First-principles data

beta-SrCN2 [R-3m], on the r2SCAN structure by r2SCAN0 -> calculated direct gap Eg^dir 6.22 eV
K3InC12O12F18 [P-3] by DFT (r2SCAN) -> B/G ratio 2.10, longitudinal sound velocity 2.71 km s⁻¹, transverse sound velocity 1.46 km s⁻¹, average sound velocity 1.63 km s⁻¹, Debye temperature (ΘD) 201 K, theoretical minimum κL 0.54 W m-1 K-1
SrYPdSe3 [Cmcm] by DFT (r2SCAN) -> real permittivity ε′ at 633 nm 6.1, imaginary dielectric function ε2(633 nm) 1.7
Sr2TaVO6 [No. 87] by r2SCAN+U -> O c-axis RMS displacement at 298 K 0.089 angstrom, O RMS displacement ⊥ c at 298 K 0.086 angstrom
PdPtS4 [No. 12] by r2SCAN+rVV10 -> mh* (DOS) 5.7 m_0, effective DOS Nv (T = 300 K) 3.4e+20 cm⁻³, energy spacing of the two uppermost valence bands 0.43 eV
Ni2CoGa [No. 12] by DFT (r2SCAN) -> Co magnetic moment 1.76 μ_B, Ga magnetic moment -0.04 μ_B
C11H10Cl2N4OZn [No. 43] by r2SCAN+rVV10 and r2SCAN -> electron polaron coupling constant α 8.94, mean energy of the longitudinal polar phonons 29 meV
silver hexafluorotantalate (AgTaF6) [No. 163] by DFT (r2SCAN) -> highest longitudinal-optic (LO) polar mode frequency 660 1/cm
Zn2In2O5 [No. 160], (11-20) surface by DFT (r2SCAN) -> valence band maximum below the vacuum level 5.9 eV
LaCuZnGa2 [I-4m2] by DFT (r2SCAN) (remark: metallic, and in good metals electrons carry most of the heat) -> electronic thermal conductivity κe at 300 K estimated using the Wiedemann-Franz law 45 W m-1 K-1, B/G ratio 1.76, longitudinal sound velocity 4.61 km s⁻¹, transverse sound velocity 2.62 km s⁻¹, average sound velocity 2.92 km s⁻¹, Debye temperature (ΘD) 326 K, theoretical minimum κL 0.77 W m-1 K-1
CaFeOS [No. 4], -2.4% equibiaxial strain in (100) by r2SCAN+rVV10 -> magnetic moment 0.0 μ_B/atom
TiCoSi [No. 11], (0 1 0) surface, 3.6 Å thin film by DFT (PBEsol) -> specific surface energy 2.6 J m-2
NaNdBr4 [No. 13] by G₀W₀@r2SCAN (remark: 4f levels left out) -> calculated smallest direct gap from G₀W₀, neglecting the electron–hole interaction 6.72 eV
CaScO(AsO4) [No. 15], free holes by r2SCAN + SOC -> maximum power factor per unit relaxation time (PF/τ) at 300 K 31 ×10¹⁰ W/(m K² s), maximum power factor per unit relaxation time (PF/τ) at 600 K 42 ×10¹⁰ W/(m K² s), maximum power factor per unit relaxation time (PF/τ) at 900 K 47 ×10¹⁰ W/(m K² s)
Hf2P3 [No. 63] by DFT (PBEsol) -> reflectivity R(λ = 589 nm) 49.92 %, n at 589 nm 3.406, extinction coefficient at 589 nm 2.792, n at 193 nm 1.894, extinction coefficient at 193 nm 2.584
As2Se2S [No. 12] by hybrid DFT (HSE06) -> calculated VBM–CBM gap 1.2 eV; vs measured: As2Se2S (amorphous): optical gap = 1.62 eV (298 K, glass; edge at 15% transmission, 0.178 cm thick (absorption about 8 cm-1), optical transmission)
MgSnS2 [P4/nmm], on the lattice of MgSnSe2 by N12-SX -> reflectivity R(λ = 589 nm) 35.51 %, n at 589 nm 3.892, n at 193 nm 1.983, extinction coefficient at 193 nm 1.705
HfTi2Al4 [No. 139] by DFT (PBEsol) (remark: without LO-TO splitting) -> highest optical phonon frequency at Γ 415 1/cm
PdSc6S4 [No. 63] by DFT (r2SCAN) -> interband imaginary permittivity ε″ at 0.5 eV 62, interband imaginary permittivity ε″ at 0.75 eV 37, interband imaginary permittivity ε″ at 1 eV 34, interband imaginary permittivity ε″ at 1.25 eV 29, interband imaginary permittivity ε″ at 1.5 eV 16, interband imaginary permittivity ε″ at 2 eV 9.6
NiGaO3 [No. 148], (1 0 0) surface, 8.2 Å thin film by HSE03 -> magnetic moment 0.2 μ_B/atom
KLi2SbS4 [No. 121] by DFT (PBEsol) -> lowest zone-centre optic mode frequency (negative when imaginary) 82.18 1/cm, average high-frequency dielectric constant 4.720, direction-averaged n(0) 2.172, signed birefringence (nε − nω) -0.010
elemental sulfur (S) [No. 58], under biaxial strain of +3% in the (001) plane, other dimensions fixed by rev-vdW-DF2 (remark: doubtful: the result may have an error that comes from the set-up or the analysis) -> me* 0.85 m_0
beta-trisilicon tetranitride, C_N-Hf_Si pair by hybrid DFT (HSE06) -> magnetic moment (q = +1) 0 μ_B, magnetic moment (q = 0) 1 μ_B, magnetic moment (q = -1) 0 μ_B
Nb2Ni2Sn [No. 136] by DFT (r2SCAN) -> volume per atom 15 Å3/atom